Simulation summary

Within DFT-HSE06, Mg₂Y₃ (space group P4/mmm, tetragonal) (external pressure of 3 GPa) is found to have a mean density of states in a window of roughly ±0.2 eV centred on EF of 0.796 states/eV per atom.
Within an estimate of Ce³⁺'s light (r2SCAN+U ΔSCF and a learned potential's force constants, scaled to measurement), LaTeI (space group Pmmn, orthorhombic) is found to have an estimated Ce³⁺ 5d→4f emission energy of 2.51 eV.
The point defect W(Nb) in KLi₄NbO₅ (space group P1̄, triclinic) was studied in DFT-HSE06, where its transition level ε(+1/0) measured from the VBM equals 3.91 eV, its donor ionization energy (+1/0) equals 1.68 eV, its acceptor ionization energy (0/-1) equals 4.96 eV and its transition level ε(0/-1) measured down from the CBM equals 0.63 eV.
Within r2SCAN+rVV10, PrErH₂Cl₄ (space group P6̄m2, hexagonal) (remark: 4f levels left out) is found to have an energy above the hull (EAH) of 31 meV atom⁻¹ and a density of 4.61 g/cm³.
Within HSE06+SOC, InGeS₃ (space group C2/m, monoclinic) is found to have a conductivity-to-relaxation-time ratio (undoped, most conductive direction, 900 K) of 0.0046 ×10¹⁸ per Ω m s, an undoped electrical conductivity normalised by relaxation time τ (second principal axis, 900 K) of 0.0011 ×10¹⁸ per Ω m s and an undoped electrical conductivity over relaxation time along the third principal axis at 900 K of 0.00071 ×10¹⁸ per Ω m s.
Electrons in Nb2S9 (space group P-1) was studied in HSE06+SOC, where its Seebeck coefficient S at T = 600 K and doping concentration 1e+18 cm⁻³ equals -730 uV/K, its Seebeck coefficient S at T = 600 K and doping concentration 1e+19 cm⁻³ equals -532 uV/K, its Seebeck coefficient S at T = 600 K and doping concentration 1e+20 cm⁻³ equals -334 uV/K and its Seebeck coefficient S at T = 600 K and doping concentration 1e+21 cm⁻³ equals -140 uV/K.
Within TASK, the (010) Zn₂HfO₄ surface (space group Pbam, orthorhombic) (film thickness 14.4 Å) is found to have a computed lowest direct bandgap of 4.339 eV.
Within DFT-r2SCAN, CsYMnTe₃ (space group Cmcm, orthorhombic) is found to have a Néel temperature of 94 K, a magnetic transition temperature from mean-field theory (MFT) of 192 K, a TCW of -230 K, a magnon band width of 23 meV and a largest spin-wave velocity of 15 km s⁻¹.
UCrP (space group P21/m) was studied in DFT-r2SCAN, where its DOS at EF with SOC equals 0.72 per eV per atom.
Within r2SCAN+rVV10, AlOCl (space group Pmmn) is found to have an energy above the hull (EAH) of 5 meV atom⁻¹, an E_coh of 5.33 eV atom⁻¹ and a density of 2.95 g/cm³. Experimentally, it has a density of 2.6 g/cm³ (powder, X-ray density, X-ray diffraction).
Within r2SCAN+rVV10, CaBi (space group P6₃/mmc, hexagonal) is found to have an unscreened plasma energy of the conduction electrons of 4.80 eV, a smallest eigenvalue of the unscreened plasma frequency tensor of 1.61 eV, an energy of the lowest plasmon mode of 5.59 eV, an interband transition threshold of 2.07 eV and an αs (opaque sample) of 55 %.
Within DFT-r2SCAN, Zr₃InC₂ MAX phase is found to have a minimum zirconium–carbon bond distance d_min of 2.26 Å and a minimum zirconium–indium bond distance d_min of 3.18 Å.
TiNb₄C₄ (space group I4/m, tetragonal) was studied in DFT-PBEsol, where its volume per atom equals 12.0 Å^3/atom.
Na₃Tl₃CaBr₈ (space group R3̄m, rhombohedral) was studied in DFT-HSE06, where its computed direct gap Eg^dir equals 4.23 eV, its computed band gap with SOC equals 3.39 eV and its computed SOC-corrected minimum direct gap equals 3.97 eV.
Sr₃Pd₄Sn₄ (space group C2/m, monoclinic) was studied in DFT-r2SCAN, where its D(EF) equals 0.46 per eV per atom.
Within HSE06+SOC, CaGaGe (space group P6₃/mmc, hexagonal) is found to have an intrinsic Seebeck coefficient at 300 K with DOS scattering of 22 uV/K and an intrinsic Seebeck coefficient at 900 K with DOS scattering of 19 uV/K.